rhombohedral Zr₃N₂ in No. 167 by DFT-r2SCAN → average interband ε_2 from 800 to 2500 nm 31.1, average C_abs/V of a small sphere in water (λ = 700–1350 nm) 7.0 μm² per μm³, average C_abs/V of a small sphere in water (λ = 400–700 nm) 17.6 μm² per μm³
tetragonal K₂Na₆PdGa in No. 129 by DFT-r2SCAN → average interband ε_2 from 800 to 2500 nm 9.0, average C_abs/V of a small sphere in water (λ = 700–1350 nm) 3.6 μm² per μm³, average C_abs/V of a small sphere in water (λ = 400–700 nm) 124.2 μm² per μm³
1T-SiTe2 in P-3m1 by DFT-r2SCAN → average interband ε_2 from 800 to 2500 nm 7.8, average C_abs/V of a small sphere in water (λ = 700–1350 nm) 6.9 μm² per μm³, average C_abs/V of a small sphere in water (λ = 400–700 nm) 9.1 μm² per μm³